We ran DFT (r2SCAN) on CaTiN2 (R-3m) and found that its average electron effective mass is 0.35 m0.
When monoclinic GeO9V3 (Cc, No. 9) is calculated with r2SCAN+U, the average electron effective mass is 1.70 m0.
When Rb2Ni3S4 (P63/mmc) is calculated with DFT (r2SCAN), the average electron effective mass is 1.30 m0.
We ran DFT (r2SCAN) on monoclinic IO8RbS2 (C2/m, No. 12) and found that its average electron effective mass is 2.10 m0.
When monoclinic CdMg4O6Zn (C2/m, No. 12) is calculated with N12, the average electron effective mass is 0.32 m0.
We ran DFT (r2SCAN) on trigonal O6RbVW (P312, No. 149) and found that its average electron effective mass is 1.40 m0.
When Ag2CuPO4 (P1) is calculated with DFT (r2SCAN), the average electron effective mass is 0.90 m0.
We ran DFT (r2SCAN) on monoclinic Br3Cl2In2Tl3 (Cm, No. 8) (remark: doubtful) and found that its average electron effective mass is 0.32 m0.